DFT results

formula  symmetry  system  functional  result
NbMnBe  Imma  double counting: fixed, kelvin: 600  PBEsol+DMFT at 600 K with a fixed double counting  magnetic ions' share of the states at the poorer edge of the gap by DMFT, taken as 0 if there is no gap or a wide band sets it 0.0 %; mean lasting moment of the Mn atoms by DMFT 0.5 μB
NiFeO(AsO4)  C2/c  double counting: following, kelvin: 600  PBEsol+DMFT at 600 K  magnetic ions' share of the states at the poorer edge of the gap by DMFT, taken as 0 if there is no gap or a wide band sets it 0.0 %
MnB2O4  I-4  double counting: following, kelvin: 600  PBEsol+DMFT at 600 K  magnetic ions' share of the states at the poorer edge of the gap by DMFT, taken as 0 if there is no gap or a wide band sets it 59 %; mean lasting moment of the Mn atoms by DMFT 4.9 μB
ThFeCo2Ni2  Cmmm  double counting: fixed, kelvin: 600  PBEsol+DMFT at 600 K with a fixed double counting  magnetic ions' share of the states at the poorer edge of the gap by DMFT, taken as 0 if there is no gap or a wide band sets it 0.0 %
CaMg2FeNi8  R-3m  double counting: fixed, kelvin: 600  PBEsol+DMFT at 600 K with a fixed double counting  magnetic ions' share of the states at the poorer edge of the gap by DMFT, taken as 0 if there is no gap or a wide band sets it 0.0 %
Co3Ni2Zn  P4/mmm  double counting: fixed, kelvin: 600  PBEsol+DMFT at 600 K with a fixed double counting  magnetic ions' share of the states at the poorer edge of the gap by DMFT, taken as 0 if there is no gap or a wide band sets it 0.0 %
NbCrB4  P6/mmm  double counting: fixed, kelvin: 600  PBEsol+DMFT at 600 K with a fixed double counting  magnetic ions' share of the states at the poorer edge of the gap by DMFT, taken as 0 if there is no gap or a wide band sets it 0.0 %
V2ReMn  Fm-3m  double counting: fixed, kelvin: 600  PBEsol+DMFT at 600 K with a fixed double counting  magnetic ions' share of the states at the poorer edge of the gap by DMFT, taken as 0 if there is no gap or a wide band sets it 0.0 %; mean lasting moment of the Mn atoms by DMFT 0.3 μB
α-MnTe  P63/mmc  double counting: following, kelvin: 600  PBEsol+DMFT at 600 K  magnetic ions' share of the states at the poorer edge of the gap by DMFT, taken as 0 if there is no gap or a wide band sets it 0.0 %
ZrFe4P2  P42/mnm  double counting: fixed, kelvin: 600  PBEsol+DMFT at 600 K with a fixed double counting  magnetic ions' share of the states at the poorer edge of the gap by DMFT, taken as 0 if there is no gap or a wide band sets it 0.0 %
CaMnCoSi2  P4/nmm  double counting: fixed, kelvin: 600  PBEsol+DMFT at 600 K with a fixed double counting  magnetic ions' share of the states at the poorer edge of the gap by DMFT, taken as 0 if there is no gap or a wide band sets it 0.0 %
Rb2MnCl4  I4/mmm  double counting: following, kelvin: 600  PBEsol+DMFT at 600 K  magnetic ions' share of the states at the poorer edge of the gap by DMFT, taken as 0 if there is no gap or a wide band sets it 0.0 %; mean lasting moment of the Mn atoms by DMFT 4.9 μB